SnGeSi8 (Cm) | N12 | unit-cell volume (20 atoms): 416.0 Å³
InGa3Sb4 (indium gallium antimonide) (P3m1) | PBE | unit-cell volume: 255.4 Å³ | number of formula units Z: 1
nickeline (NiAs) (P63/mmc) | PBE | unit-cell volume: 58.21 Å³ | number of atoms in the cell: 4
RuNb2N3 (ruthenium niobium nitride) (P-62m) | PBE | unit-cell volume (12 atoms): 126.9 Å³
CaRuAs (calcium ruthenium arsenide) (P-6m2) | SevenNet-l3i5 (machine-learned potential) | unit-cell volume (3 atoms): 64.18 Å³
Cd2Sn2S3Se (Cm) | LDA | unit-cell volume: 354.4 Å³ | number of atoms in the cell: 16
Pd3Au2H (Imm2) | r²SCAN | unit-cell volume (Z = 2): 167.6 Å³
BeZnTe2 (beryllium zinc telluride) (P3m1) | MACE-MPA-0 (machine-learned potential) | unit-cell volume (Z = 1): 105.3 Å³ | volume per atom: 26.33 Å³
La5Si3 (lanthanum silicide) (P63/mcm) | PBEsol | unit-cell volume: 456.1 Å³ | number of formula units Z: 2 | volume per atom: 28.51 Å³
BaF2 (barium fluoride) (P-62m) | r²SCAN | unit-cell volume: 159.8 Å³ | number of formula units Z: 3
MnFePd3Ni3 (Amm2) | PBE | unit-cell volume (16 atoms): 210.3 Å³
PtAu (P-6m2) | PET-MAD-S 1.6 (machine-learned potential) | unit-cell volume (2 atoms): 32.98 Å³ | volume per atom: 16.49 Å³
Cd3STe2 (Imm2) | BEEF-vdW | unit-cell volume (12 atoms): 400.4 Å³ | volume per atom: 33.37 Å³
face-centered cubic Pt | BLYP | unit-cell volume: 66.21 Å³ | number of atoms in the cell: 4
AlB2-type HfB2 (P6/mmm) | PBE+D3 | unit-cell volume (Z = 1): 29.16 Å³
Pb2SSe (R-3m) | PET-OMAD-S (machine-learned potential) | unit-cell volume (hexagonal axes): 324.6 Å³ | number of formula units Z: 3